Simulation summary

Meep, on r2SCAN gives rhombohedral Mg2Pd4AlSn [R-3m] a wire-grid extinction ratio at 248 nm of 22.7 dB and a wire-grid transmittance at 248 nm of 44 %. r2SCAN gives trigonal Sr3Ca2Mg4 [P-3m1] a states at the Fermi level per eV per atom of its element (Sr 4d) of 1.31 and a states at the Fermi level per eV per atom of its element (Ca 3d) of 0.66.